Computed values

hexagonal MoTe2(0001) covered by TiO2(100) (P4_2/mnm) / r²SCAN+rVV10 / work of separation per unit area: 0.31 J m⁻² / shortest interatomic distance across the interface: 3.29 Å / interface dipole Δ: 0.40 eV
rhombohedral Bi3Se4(0001) covered by orthorhombic NiGe(001) / r²SCAN+rVV10 / work of separation per unit area: 1.25 J m⁻² / shortest interatomic distance across the interface: 2.35 Å / V_CPD: -0.36 eV
4H SiC(10-10) covered by tetragonal LuVO4(110) / r²SCAN+rVV10 / work of separation per unit area: 2.03 J m⁻² / shortest interatomic distance across the interface: 1.64 Å / interface dipole Δ: -0.214 eV
F-43m GaSb(110) on Pna21 BiInO3(010) / r²SCAN+rVV10 / work of separation per unit area: 1.15 J m⁻² / shortest interatomic distance across the interface: 1.89 Å / interface dipole Δ: 0.454 eV
Cmc21 Bi2SiO5(100) on Pm-3m SrTiO3(100), fit 2 / r²SCAN+rVV10 / work of separation per unit area: 1.77 J m⁻² / shortest interatomic distance across the interface: 1.94 Å
Pm-3n Nb3Pt(111) on R-3m KLaS2(0001) / r²SCAN+rVV10 (remark: this method failed a lab check: work of separation) / work of separation per unit area: 0.60 J m⁻²
cubic CaO(100) covered by hexagonal V2AlC(0001) / r²SCAN+rVV10 (remark: this method failed a lab check: work of separation) / work of separation per unit area: 1.01 J m⁻²
Ir(001) on PtCoO2(01−12) / r²SCAN+rVV10 / interface separation energy: 3.02 J m⁻² / work of adhesion (lesser of the work of separation and twice the metal surface energy): 3.02 J m⁻² / equilibrium wetting angle θeq: 99 degrees / equilibrium interfacial distance d0: 1.80 Å
spinel ZnRh2O4(100) covered by cubic PbS(100) / r²SCAN+rVV10 / work of separation per unit area: 1.22 J m⁻² / shortest interatomic distance across the interface: 2.25 Å / interface dipole Δ: -0.612 eV
hexagonal ScAl3C3(0001) covered by tetragonal TiAl(101) / r²SCAN+rVV10 (remark: this method failed a lab check: work of separation) / work of separation per unit area: 1.42 J m⁻²
scheelite CaWO4(001) covered by cubic LaSb(100) / r²SCAN+rVV10 (remark: this method failed a lab check: work of separation) / work of separation per unit area: 0.62 J m⁻²
P63/mmc La(0001) on Pnma CoB(110) / r²SCAN+rVV10 / work of separation per unit area: 4.18 J m⁻² / shortest interatomic distance across the interface: 2.73 Å / V_CPD: -1.91 eV
orthorhombic MoO3(100) covered by tetragonal HfO2(100) / r²SCAN+rVV10 / work of separation per unit area: 0.70 J m⁻² / shortest interatomic distance across the interface: 2.21 Å / interface dipole Δ: -0.76 eV
Pm-3m MgAu(110) on P4/nmm HfSiS(001) / r²SCAN+rVV10 / work of separation per unit area: 0.70 J m⁻² / shortest interatomic distance across the interface: 2.53 Å / V_CPD: -0.53 eV
orthorhombic FeSe2(010) covered by tetragonal FePt(101) / r²SCAN+rVV10 (remark: this method failed a lab check: work of separation) / work of separation per unit area: 2.24 J m⁻²
I4/mmm Bi2O2Se(112) on P4/nbm BaAl2Te4(100) / r²SCAN+rVV10 / work of separation per unit area: 0.24 J m⁻² / shortest interatomic distance across the interface: 3.13 Å / interface dipole Δ: -0.32 eV
Pm-3n V3Sn(110) on F-43m BAs(110) / r²SCAN+rVV10 (remark: this method failed a lab check: work of separation) / work of separation per unit area: 4.45 J m⁻²
I4/mmm SnF4(001) on I-42m Cu2CdSnTe4(001) / r²SCAN+rVV10 / work of separation per unit area: 0.239 J m⁻² / shortest interatomic distance across the interface: 2.36 Å / interface dipole Δ: 1.98 eV
WC-type MoP(0001) covered by L12 VIr3(111) / r²SCAN+rVV10 / work of separation per unit area: 5.68 J m⁻² / shortest interatomic distance across the interface: 2.50 Å / V_CPD: 1.10 eV
4H SiC(0001)A covered by cubic SnF3(111) / r²SCAN+rVV10 / work of separation per unit area: 3.57 J m⁻² / shortest interatomic distance across the interface: 1.59 Å / interface dipole Δ: 2.92 eV
perovskite SrBiO3(011) covered by rhombohedral Ba3Nb2O8(0001) / r²SCAN+rVV10 / work of separation per unit area: 1.09 J m⁻² / shortest interatomic distance across the interface: 2.53 Å / interface dipole Δ: -1.17 eV
P3121 Te(10-10) on Fm-3m LiBr(100) / r²SCAN+rVV10 / work of separation per unit area: 0.20 J m⁻² / shortest interatomic distance across the interface: 3.40 Å / interface dipole Δ: 0.07 eV
tetragonal TaP(103) covered by trigonal TiTe2(0001) / r²SCAN+rVV10 / work of separation per unit area: 0.486 J m⁻² / shortest interatomic distance across the interface: 3.00 Å / V_CPD: 0.0776 eV
monoclinic TaON(111) covered by cubic Si(100), lattice match 2 / r²SCAN+rVV10 / work of separation per unit area: 1.37 J m⁻² / shortest interatomic distance across the interface: 1.70 Å / interface dipole Δ: -0.00747 eV